First-principles data

Within TASK, ErHSe (space group P-6m2) (remark: 4f levels left out) is found to have a theoretical TASK lowest direct band gap minus fundamental band gap of 0.29 eV.